Computed values

## Dy3NiAl3Si2 (P-62m)
r²SCAN+rVV10 results
remark: 4f moments left out
net magnetization: 0.0 μB per atom

## hexagonal CaLaAu (P6̄2m, no. 189)
r²SCAN results
net magnetization: 0.1 μB per atom